Computed values

- Ba3Ag4Au4 in Immm: r2SCAN total magnetic moment per formula unit 0.00 μB
- Gd2WO6 in I-42m: PBEsol (remark: another spin order may be lower) net moment 14.00 μB/formula unit
- SnGeBrF3 in P21: r²SCAN+rVV10 total magnetic moment per formula unit 0.00 μB
- NaSr3Ir2Ta2O12 in R-3: r2SCAN magnetic moment 1.0 μB per formula unit
- MgPd2Cd in I4/mmm: r2SCAN magnetic moment 0.00 μB per formula unit
- Fe4Pt4Ge in I4/mmm: r2SCAN magnetic moment per formula unit 12.93 μB
- FePd6Ru in P4/mmm: PBEsol (remark: doubtful; another spin order may be lower) net magnetic moment per formula unit 2.34 μB
- BaAl2O4 in R-3: r2SCAN magnetic moment per formula unit 0.00 μB
- Rb2O in P-3m1: r²SCAN+rVV10 total magnetic moment 0.00 μB/formula unit
- Tl2HgO2 in Pbam: rev-vdW-DF2 total spin moment per formula unit 0.00 μB
- CuCoAuSe3 in P-3m1: r²SCAN+rVV10 net moment 0.00 μB per formula unit
- Ca3Co6NiB2 in R-3m: PBE (remark: another spin order may be lower) net moment 4.70 μB per formula unit
- Nb3ReSe8 in Cm: rVV10 (remark: other calculations of this phase find no net moment) net moment per formula unit 0.83 μB
- Na2HfMoO6 in P-31c: r2SCAN magnetic moment 0.00 μB/formula unit
- C16H10ClCuN5O in P-1: r²SCAN+rVV10 net magnetic moment 0.00 μB per formula unit
- NbBe2 in P63/mmc: r2SCAN net magnetic moment per formula unit 0.00 μB
- Cr2Fe in Cmcm: PBEsol (remark: another spin order may be lower) total spin moment per formula unit 1.80 μB
- LaNbO4 in I41/amd: r²SCAN+rVV10 total spin moment per formula unit 0.00 μB
- Sr2CaRuO6 in Fm-3m: PBEsol (remark: not the ground state) net moment 1.88 μB/formula unit
- Co2TiSn in P63/mmc: r2SCAN magnetic moment 2.0 μB per formula unit
- NbB in P63/mmc: r2SCAN magnetic moment 0.00 μB per formula unit
- Cs9Ni8O17 in P1: r2SCAN (remark: the magnetic order is undecided) total spin moment 7.00 μB/formula unit
- La4Mn3O12 in R-3: r2SCAN (remark: other calculations of this phase find no net moment) net moment 9.01 μB/formula unit
- Sr2NpHfO6 in C2/m: r2SCAN magnetic moment 0.00 μB/formula unit